When SrCa2As2 in P-3m1 is calculated with PET-OMAD-S (machine-learned potential), the lowest optical phonon at the zone centre (negative if imaginary) is 95.67 cm⁻¹, the mean linear thermal expansion coefficient at 300 K is 16.05 10⁻⁶/K, the mean Grüneisen parameter at 300 K is 1.307, the heat capacity at constant pressure at 300 K is 121.90 J/(mol K) and the entropy at 298.15 K is 190.10 J/(mol K).
We ran PBEsol on TiNbRu2 in Fm-3m and found that its lowest optical phonon at the zone centre (negative if imaginary) is 178.3 cm⁻¹, its mean linear thermal expansion coefficient at 300 K is 7.645 10⁻⁶/K, its mean Grüneisen parameter at 300 K is 2.086, its heat capacity at constant pressure at 300 K is 97.64 J/(mol K) and its entropy at 298.15 K is 129.52 J/(mol K).
When tetragonal ordered InP0.6Sb0.4 in I-4m2, tetragonal is calculated with PBEsol, the lowest optical phonon at the zone centre (negative if imaginary) is 33.40 cm⁻¹, the mean linear thermal expansion coefficient at 300 K is 4.018 10⁻⁶/K, the mean Grüneisen parameter at 300 K is 0.492, the heat capacity at constant pressure at 300 K is 46.82 J/(mol K) and the entropy at 298.15 K is 76.40 J/(mol K).
When orthorhombic Al2InSb3 in Imm2, orthorhombic is calculated with PBEsol, the lowest optical phonon at the zone centre (negative if imaginary) is 47.83 cm⁻¹, the mean linear thermal expansion coefficient at 300 K is 4.280 10⁻⁶/K, the mean Grüneisen parameter at 300 K is 0.514, the heat capacity at constant pressure at 300 K is 139.86 J/(mol K) and the entropy at 298.15 K is 222.06 J/(mol K).
When trigonal Mg2CaSb2 in P-3m1, trigonal (at a pressure of 4 GPa) is calculated with PET-OMAD-S (machine-learned potential), the lowest optical phonon at the zone centre (negative if imaginary) is 86.10 cm⁻¹, the mean linear thermal expansion coefficient at 300 K is 11.51 10⁻⁶/K, the thermal expansion coefficient across the c axis at 300 K is 5.211 10⁻⁶/K, the thermal expansion coefficient along the c axis at 300 K is 24.09 10⁻⁶/K, the mean Grüneisen parameter at 300 K is 1.294 and the heat capacity at constant pressure at 300 K is 118.30 J/(mol K).
When trigonal AlIn2P2As in P-3m1, trigonal is calculated with PBEsol, the lowest optical phonon at the zone centre (negative if imaginary) is 83.09 cm⁻¹, the mean linear thermal expansion coefficient at 300 K is 16.34 10⁻⁶/K, the mean Grüneisen parameter at 300 K is 2.077, the heat capacity at constant pressure at 300 K is 148.20 J/(mol K) and the entropy at 298.15 K is 217.68 J/(mol K).
We ran PET-OMAD-S (machine-learned potential) on cubic BiIrZr in F-43m, cubic and found that its lowest optical phonon at the zone centre (negative if imaginary) is 142.3 cm⁻¹, its mean linear thermal expansion coefficient at 300 K is 6.301 10⁻⁶/K, its mean Grüneisen parameter at 300 K is 1.400, its heat capacity at constant pressure at 300 K is 72.60 J/(mol K) and its entropy at 298.15 K is 115.35 J/(mol K).
We ran PET-OMAD-S (machine-learned potential) on rhombohedral ordered AlP0.25As0.5Sb0.25 in R3m, rhombohedral and found that its lowest optical phonon at the zone centre (negative if imaginary) is 47.28 cm⁻¹, its mean linear thermal expansion coefficient at 300 K is 4.752 10⁻⁶/K, its mean Grüneisen parameter at 300 K is 0.601, its heat capacity at constant pressure at 300 K is 44.20 J/(mol K) and its entropy at 298.15 K is 55.38 J/(mol K).
We ran PET-OMAD-S (machine-learned potential) on monoclinic ordered Ga0.5Al0.5Sb in P2/m, monoclinic and found that its lowest optical phonon at the zone centre (negative if imaginary) is 37.69 cm⁻¹, its mean linear thermal expansion coefficient at 300 K is 4.247 10⁻⁶/K, its mean Grüneisen parameter at 300 K is 0.450, its heat capacity at constant pressure at 300 K is 46.86 J/(mol K) and its entropy at 298.15 K is 73.48 J/(mol K).
When BaAg2Te2 in I4/mmm is calculated with r2SCAN, the lowest optical phonon at the zone centre (negative if imaginary) is 48.16 cm⁻¹, the mean linear thermal expansion coefficient at 300 K is 26.93 10⁻⁶/K, the thermal expansion coefficient across the c axis at 300 K is 36.90 10⁻⁶/K, the thermal expansion coefficient along the c axis at 300 K is 6.976 10⁻⁶/K, the mean Grüneisen parameter at 300 K is 2.481 and the heat capacity at constant pressure at 300 K is 130.55 J/(mol K).
When cubic IrSr2 in Fm-3m, cubic is calculated with LDA, the lowest optical phonon at the zone centre (negative if imaginary) is 112.9 cm⁻¹, the mean linear thermal expansion coefficient at 300 K is 13.18 10⁻⁶/K, the mean Grüneisen parameter at 300 K is 1.327, the heat capacity at constant pressure at 300 K is 76.08 J/(mol K) and the entropy at 298.15 K is 139.23 J/(mol K).
When cubic ordered NiGa0.5Al0.5 in Fm-3m, cubic is calculated with r2SCAN, the lowest optical phonon at the zone centre (negative if imaginary) is 165.8 cm⁻¹, the mean linear thermal expansion coefficient at 300 K is 12.95 10⁻⁶/K, the mean Grüneisen parameter at 300 K is 2.111, the heat capacity at constant pressure at 300 K is 47.48 J/(mol K) and the entropy at 298.15 K is 58.62 J/(mol K).
When monoclinic ordered Ga0.2Sc0.4In0.4N in C2/m, monoclinic is calculated with r2SCAN, the lowest optical phonon at the zone centre (negative if imaginary) is 117.1 cm⁻¹, the mean linear thermal expansion coefficient at 300 K is 10.51 10⁻⁶/K, the mean Grüneisen parameter at 300 K is 2.208, the heat capacity at constant pressure at 300 K is 40.90 J/(mol K) and the entropy at 298.15 K is 41.04 J/(mol K).
We ran r2SCAN on orthorhombic ordered Ge0.25Sn0.5Si0.25O2 in Cmm2, orthorhombic and found that its lowest optical phonon at the zone centre (negative if imaginary) is 146.7 cm⁻¹, its mean linear thermal expansion coefficient at 300 K is 4.432 10⁻⁶/K, its mean Grüneisen parameter at 300 K is 1.105, its heat capacity at constant pressure at 300 K is 51.63 J/(mol K) and its entropy at 298.15 K is 42.54 J/(mol K).
We ran PBEsol on orthorhombic ordered YSc0.5In0.5N2 in Pmmm, orthorhombic and found that its lowest optical phonon at the zone centre (negative if imaginary) is 75.63 cm⁻¹, its mean linear thermal expansion coefficient at 300 K is 10.83 10⁻⁶/K, its mean Grüneisen parameter at 300 K is 2.203, its heat capacity at constant pressure at 300 K is 84.44 J/(mol K) and its entropy at 298.15 K is 88.20 J/(mol K).
When monoclinic VNO in P21/c, monoclinic is calculated with PET-OMAD-S (machine-learned potential), the lowest optical phonon at the zone centre (negative if imaginary) is 181.3 cm⁻¹, the mean linear thermal expansion coefficient at 300 K is 6.251 10⁻⁶/K, the mean Grüneisen parameter at 300 K is 1.425, the heat capacity at constant pressure at 300 K is 52.14 J/(mol K) and the entropy at 298.15 K is 38.37 J/(mol K).